Formula & Space group & Functional & Log moment slope with log volume & Hydrostatic bulk modulus [GPa] \\
\hline
MnAgAl2 & P4/mmm & r2SCAN & 1.02 & 106 \\
C$_{5}$H$_{9}$GdN$_{2}$O$_{8}$ & C222$_{1}$, #20 & r2SCAN+rVV10 & 0.00 & 37.0 \\